Simulation summary

crystal	space group	method	remark	result
CuTaO3	C2/m	r2SCANh	-	conventional cell volume 548.4 Å³; number of formula units Z 8
InAuS2	R-3m, rhombohedral	PET-MAD-S 1.6+D3(BJ) (machine-learned potential)	-	conventional cell volume (hexagonal axes, 12 atoms) 280.2 Å³
hexagonal Mn3Ge	-	HISS	doubtful	conventional cell volume (8 atoms) 137.6 Å³
Li5PS	P4/mmm	vdW-DF3-opt2	-	conventional cell volume 98.30 Å³; number of atoms in the cell 7
ZnI2	P3m1	r2SCAN+rVV10	-	conventional cell volume (Z = 1) 107.0 Å³; volume per atom 35.67 Å³
SnTiS2Te2	Pm	LDA	-	conventional cell volume 148.9 Å³; number of formula units Z 1
H2Si2O3 (hydrogen silsesquioxane)	R-3, rhombohedral	r2SCAN+D4	-	conventional cell volume (hexagonal axes) 1027 Å³; number of atoms in the cell 84
Li2KRbSe2	P4mm, tetragonal	PBEsol	-	conventional cell volume 149.4 Å³; number of formula units Z 1